Ni2V2O7 in P21/c was studied in r2SCAN+U, where its effective mass of electrons at an angle of 4° to the normal of the ab plane equals 4.1 m_0, its m_e* along b equals 11 m_0 and its effective mass of electrons at an angle of 4° to the crystallographic a axis equals 16 m_0.